Computed values

Crystal, Symmetry, Functional, Result
Hf4SnGeSi2O16, P-4m2, DFT-PBE, ρ_calc 7.136 g/cm³; average nearest-neighbor distance ⟨d_NN⟩ 1.809 Å; lattice parameter along the a axis 6.706 Å; c-axis length 6.300 Å; average distance from Sn to its 4 nearest neighbors 1.926 Å; average distance from Ge to its 4 nearest neighbors 1.758 Å
AgAs₂O₆, "C2/m, #12", DFT-r2SCAN, ρ_calc 5.91 g/cm³; decomposition energy (negative if stable) -25 meV/atom; atomization energy per atom 3.90 eV per atom
MnFe₃Co₂Si₂, "P-4m2, #115", DFT-PBE, ρ_calc 7.49 g/cm³; decomposition energy (negative if stable) 9 meV/atom; atomization energy per atom 5.09 eV per atom; N(E_F) 0.55 per eV per atom
YTi₂Te₄, "C2/m, #12", DFT-r2SCAN, ρ_calc 5.75 g/cm³; decomposition energy (negative if stable) 41 meV/atom; atomization energy per atom 4.34 eV per atom; N(E_F) 0.33 per eV per atom
TiRuRhIn, F-43m, DFT-r2SCAN, ρ_calc 9.91 g/cm³; atomization energy per atom 5.37 eV per atom; N(E_F) 0.104 per eV per atom
CdInGaTe₄, "I-4, #82", r2SCAN+rVV10, ρ_calc 5.64 g/cm³; decomposition energy (negative if stable) 9 meV/atom; atomization energy per atom 2.88 eV per atom
RbGeCl₃, "R3m, #160", r2SCAN+rVV10, ρ_calc 2.98 g/cm³; decomposition energy (negative if stable) 36 meV/atom; atomization energy per atom 3.29 eV per atom
AgICl₂, "Ibam, #72", r2SCAN+D4, ρ_calc 4.08 g/cm³
HfMn3Rh4, Cmmm, DFT-r2SCAN, ρ_calc 10.59 g/cm³; decomposition energy (negative if stable) -23 meV/atom; atomization energy per atom 5.39 eV per atom; N(E_F) 0.35 per eV per atom
KMnBr₂Cl₂, "R-3, #148", DFT-PBE, ρ_calc 2.70 g/cm³; decomposition energy (negative if stable) 27 meV/atom; atomization energy per atom 2.92 eV per atom
LiAlTe₂, "R3m, #160", r2SCAN+D3, ρ_calc 4.15 g/cm³; decomposition energy (negative if stable) 146 meV/atom
SmRu₂Si₂, "I4/mmm, #139", DFT-r2SCAN, ρ_calc 8.01 g/cm³; decomposition energy (negative if stable) -174 meV/atom; N(E_F) 0.42 per eV per atom
Sc2Fe3Ga, P63/mmc, r2SCAN+rVV10, ρ_calc 6.04 g/cm³; decomposition energy (negative if stable) 11 meV/atom; atomization energy per atom 4.67 eV per atom; N(E_F) 0.51 per eV per atom
Mn₄NiIr₃, "P4/mmm, #123", DFT-r2SCAN, ρ_calc 13.40 g/cm³; decomposition energy (negative if stable) 19 meV/atom; atomization energy per atom 5.27 eV per atom; N(E_F) 0.69 per eV per atom
Y₂Cu₂O₅, "C2/c, #15", DFT-r2SCAN, ρ_calc 5.19 g/cm³; decomposition energy (negative if stable) 78 meV/atom; atomization energy per atom 5.77 eV per atom
Ra₂BiScO₆, "Fm-3m, #225", DFT-r2SCAN, ρ_calc 8.74 g/cm³; decomposition energy (negative if stable) -95 meV/atom; atomization energy per atom 5.23 eV per atom